formula, space group, system, theory, remark, highest spin magnetic moment among all atomic sites [μB]
(010) Mg5VO6 surface, C2/m, film 4.5 angstroms in thickness, LDA+U, -, 1.843
(10-10) UCoSn surface, P-62m, film 12.0 angstroms in thickness, DFT-PBEsol, "doubtful: differences from other cells or methods may come from unequal k-meshes, smearings or other settings", 2.005
MnNiPdO6, P312, -, SCAN+rVV10, -, 2.749
LiCoSO4F, P-1, -, AM05, -, 2.600